At the the study of a defect (r2SCAN, along one configuration coordinate) level, Li on Zn's site in Zn2SnS4 (space group I-4) shows a room-temperature width of the acceptor's emission band of 0.42 eV and a defect's Huang-Rhys factor of 23.3.